DFT results

[r2SCAN meta-GGA] tetragonal ScBa2O3F (space group P4/nmm, #129): volume = 16.7 Å³ per atom
[r2SCAN meta-GGA] monoclinic Cu2Ni5La4 (space group P2/m, #10): plasma frequency = 2.72 eV, rms Fermi velocity = 3.49 ×10⁵ m/s, resistivity times mean free path = 25.1 ×10⁻¹⁶ Ω m², lowest plasma frequency = 2.38 eV, highest plasma frequency = 2.91 eV, resistivity times mean free path along best axis = 20.2 ×10⁻¹⁶ Ω m²
[r2SCAN meta-GGA] BaCuB2O5 (space group C2): energy above hull = 23 meV/atom, cohesive energy = 6.02 eV/atom, density = 4.24 g/cm³
[HSE06 hybrid DFT] delta-WN (space group P-6m2), Zr substituting for W, 1 in 18 (remark: doubtful: this method may have relaxed the cell to another structure than the given one): substitution energy = -4.07 eV